DFT results

compound	symmetry	method	result
CaY4S7	No. 8	r²SCAN	elastic constant (C44) 22.8 GPa; elastic constant (C55) 29.7 GPa; elastic constant (C66) 49.9 GPa; elastic constant (C15) -11.7 GPa; elastic constant (C25) -3.7 GPa; elastic constant (C35) -2.4 GPa
La2Sc	No. 12	r²SCAN	elastic constant (C11) 61.3 GPa; elastic constant (C12) 10.3 GPa; elastic constant (C13) 13.6 GPa; elastic constant (C22) 58.7 GPa; elastic constant (C23) 22.0 GPa; elastic constant (C33) 49.3 GPa